First-principles data

r2SCAN+rVV10 gives CaHSeI (space group Pnma) a largest Brillouin figure n⁷p²/ρv of 623.8 10⁻⁹ m² s/kg, a change of the mean refractive index with pressure of 37.57 10⁻³ per GPa, a largest stress-optic coefficient of 19 per TPa and a largest acousto-optic figure of merit for longitudinal sound of 70.2 10⁻¹⁵ s³/kg.

r2SCAN+U predicts that Ni3Mn5O12 (space group R3) has a largest atomic moment of 4.00 μB, a magnetisation of 0.66 T and a lead of parallel spins over the best other order of -41 meV per magnetic atom.

isotropic Eliashberg theory in r2SCAN predicts that ErNb₃C₄ (space group P2/c, No. 13) has a superconducting temperature by isotropic Eliashberg theory of 15.2 K.

r2SCAN+rVV10 gives stibioclaudetite (SbAsO₃) a density of 5.12 g/cm³ and a cohesive energy of 4.27 eV/atom.